Task: estimate the r²SCAN+rVV10 result for the Pm3̄m YAg(100)/Pnna GeAsSe(001) interface.
Answer: closest atomic contact across the interface 2.70 Å and interface dipole Δ -1.74 eV

Task: estimate the r²SCAN+rVV10 result for P63/mmc Mg(0001) on R-3c LaAlO3(10-14), fit 3.
Answer: closest atomic contact across the interface 1.96 Å and interface dipole Δ 0.522 eV

Q: What does r²SCAN+rVV10 give for the Fm3̄m CaS(100)/Fd3̄m C(100) interface?
A: The closest atomic contact across the interface is 1.83 Å.

Task: estimate the r²SCAN+rVV10 result for the F4̄3m GaP(100)/P4̄m2 InGaP₂(001) [zincblende (100)] interface, fit 3.
Answer: minimum atom–atom separation across the interface 2.38 Å and interface dipole Δ 0.00 eV